Computed values

cubic Si (111)/cubic Ge (111)
functional: r²SCAN+rVV10
interface separation energy: 3.20 J/m²
shortest film–substrate distance: 2.40 Å

melilite-type Be2Sm2GeO7
functional: DFT (r2SCAN)
average atomic basin volume of samarium from Bader analysis: 15.1 Å³
average atomic basin volume of beryllium from Bader analysis: 1.4 Å³
average atomic basin volume of germanium from Bader analysis: 7.2 Å³
average atomic basin volume of oxygen from Bader analysis: 13.8 Å³

C8H12FN7O3 (P-1)
functional: DFT (r2SCAN)
r2SCAN band gap without spin-orbit coupling: 3.24 eV

Sr3Ag7Al2 (R-3m)
functional: DFT (r2SCAN)
ΔHf: -0.21 eV per atom

Al2IrTi3N (Fd-3m)
functional: DFT (r2SCAN)
remark: metallic, and in good metals electrons carry most of the heat
B/G ratio: 1.64
vl: 7.08 km s⁻¹
shear sound velocity: 4.10 km s⁻¹
vm: 4.55 km s⁻¹
Debye temp.: 569 K
minimum phonon thermal conductivity: 1.5 W/(m·K)

Co4La3Si4 (Immm)
functional: DFT (r2SCAN)
net spin moment: 0.00 μB per atom

TaNb3Mo4 (Pmmm), Pb substituting for Mo (next to 4 Nb and 4 Ta), 1 in 16
functional: DFT (r2SCAN)
energy of substitution: 1.61 eV

Lu2Sn2O7 (lutetium stannate) (P41212)
functional: hybrid DFT (HSE06)
ΔHf: -2.49 eV per atom

Bi2AsS2 (C2/m), N dopant on a S site, 4i site at (0.47, 0, 0.76), under the growth conditions most favorable for the defect
functional: r²SCAN+rVV10 with HSE06 band edges
formation energy (EF = Eg/2): 2.48 eV

MoTc4Si3 (Cmcm)
functional: DFT (r2SCAN)
net spin moment: 0.00 μB per atom

ordered Cs0.2Rb0.8Cl (Immm)
functional: hybrid DFT (HSE06)
theoretical bandgap: 6.09 eV

Ir8Fe (I4/mmm), +3% equibiaxial strain in (001)
functional: DFT (r2SCAN)
net spin moment: 0.22 μB per atom

Ba2Pd4AgSn3 (P-4m2)
functional: DFT (r2SCAN)
unscreened Drude plasma energy: 4.21 eV
smallest principal value of unscreened ħω_p: 2.85 eV
lowest plasmon energy: 10.82 eV
Q_LSP (−ε′/ε″) at 633 nm: 0.74
αs (opaque sample): 39 %
visible light transmittance of a 10 nm film: 45 %

InBiSe2 (R3m), conduction-band electrons
functional: r²SCAN + SOC
remark: The undoped crystal's own electrons and holes change the coefficient by 10 μV/K or more up to 10¹⁸ per cm³ at 300 K, up to 10¹⁹ at 600 K and up to 10²⁰ at 900 K, and the second set's often at heavier doping and lower temperature too. Those values, of which some even have their sign reversed, hang on the gap, and on giving electrons and holes the same relaxation time. r2SCAN usually makes a gap too narrow. HSE06 gives these bands a gap of 0.20 eV
Seebeck coefficient at 900 K and a carrier concentration of 1e+18 cm⁻³: 24 μV/K
Seebeck coefficient at 900 K and a carrier concentration of 1e+19 cm⁻³: -53 μV/K
Seebeck coefficient at 900 K and a carrier concentration of 1e+20 cm⁻³: -205 μV/K
Seebeck coefficient at 900 K and a carrier concentration of 1e+21 cm⁻³: -102 μV/K

SnPbMgTe3 (P3m1), uniaxial strain ∥ [0001]: +3%
functional: DFT (LDA)
volume: 29.4 A^3/atom

IrSr4O6 (R-3c), (10-11) slab, Sr-terminated, with 2 O beneath, from the bulk band edges
functional: hybrid DFT (HSE06)
surface electron affinity: 2.45 eV

SnRhLi4O6 (C2)
functional: DFT (r2SCAN)
m*_DOS (electrons): 17 m₀
effective DOS Nc (T = 300 K): 1.8e+21 per cm³
energy distance to the next-lowest conduction band with the same spin orientation: 2.22 eV
effective mass (holes): 4.0 m₀
DOS effective mass m*_DOS (holes): 5.7 m₀
effective density of states for holes at T = 300 K: 3.4e+20 per cm³

bixbyite In2O3 (Ia-3), O vacancy
functional: DFT (r2SCAN)
remark: at or just beyond a band edge in HSE06
(+/0) defect level above the top of the valence band: 1.88 eV

In4PAs2Sb (I-4)
functional: DFT (PBEsol)
volume: 29.0 A^3/atom

Zr2MgRb2Se6 (C2/m)
functional: r²SCAN+rVV10
Zr–Se nearest-neighbor distance: 2.70 Å
Mg–Se nearest-neighbor distance: 2.74 Å
Rb–Se nearest-neighbor distance: 3.38 Å

ZnRu5Hf4 (P4/mmm), external pressure of 5 GPa
functional: DFT (PBEsol)
volume: 15.5 A^3/atom

U2BaN4 (Fd-3m)
functional: DFT (r2SCAN)
average atomic basin volume of barium from Bader analysis: 27.9 Å³
average atomic basin volume of uranium from Bader analysis: 17.5 Å³
average atomic basin volume of nitrogen from Bader analysis: 16.2 Å³

CaBr4 (C2/m)
functional: DFT (r2SCAN)
net spin moment: 0.00 μB per atom

IrSm2K2O7 (R-3c), at T = 300 K
functional: DFT (r2SCAN)
intragrain lattice thermal conductivity along a for a grain size of 100 nm: 1.7 W/(m·K)
grain-interior phonon thermal conductivity parallel to b at 100 nm grain size: 1.7 W/(m·K)
lattice contribution to the thermal conductivity along c within one grain of size 100 nm: 2.5 W/(m·K)